Calculated properties

Crystal	Symmetry	Functional	Calculated smallest direct band-gap energy Eg,dir [eV]	Calculated SOC-corrected band gap [eV]
monoclinic CsBaSiO3(OH)	P21	HSE06	5.34	5.34